First-principles data

Task: estimate the r²SCAN+rVV10 result for C2/c Y2SiO5(10-1) on P21/c HfO2(11-1).
Answer: work of separation W$_{sep}$ 1.78 J/m², shortest nearest-neighbor distance across the interface 2.13 Å and interface dipole barrier -1.81 eV

Task: estimate the r²SCAN+rVV10 result for Gd$_{2}$BiO$_{2}$ (103) [I4/mmm] on MgO (100) [Fm$\bar{3}$m] (remark: this method failed a lab check: work of separation).
Answer: work of separation W$_{sep}$ 0.803 J/m²

Q: What does r²SCAN+rVV10 give for ZnS (111)A [F$\bar{4}$3m] on CaF$_{2}$ (111) [Fm$\bar{3}$m], lattice match 3?
A: The work of separation W$_{sep}$ is 0.724 J/m², the shortest nearest-neighbor distance across the interface is 2.14 Å and the interface dipole barrier is 0.792 eV.

Q: What does r²SCAN+rVV10 give for P63/mmc MoTe2(0001) on P42/nmc HfO2(101)?
A: The work of separation W$_{sep}$ is 0.525 J/m², the shortest nearest-neighbor distance across the interface is 3.25 Å and the interface dipole barrier is -0.590 eV.